Calculated properties

| Formula | Symmetry | Method | Result |
|---|---|---|---|
| GdZnTl | P63/mmc, #194 | r²SCAN | net magnetization 1.25 T; spin polarization at E_F -7 % |
| HgReF6 | P-1 | r2SCAN+rVV10 | net magnetization 0.095 T; spin polarization at E_F 100 % |
| Ca2LaPt | Cmcm, #63 | r²SCAN | net magnetization 0.047 T; spin polarization at E_F 15 % |
| RbBaMnO4 | Pnma | r2SCAN+U | net magnetization 0.19 T |
| K2LiU2S6 | C2/m | r2SCAN+rVV10 | net magnetization 0.12 T |
| Na4Mn3CrS8 | C2/m | r²SCAN | net magnetization 0.040 T; spin polarization at E_F 42 % |
| Li3MoCl6 | P-31c | r2SCAN+U | net magnetization 0.17 T |
| RbAgScBr6 | P312, #149 | r2SCAN+rVV10 | net magnetization 0.038 T; spin polarization at E_F -100 % |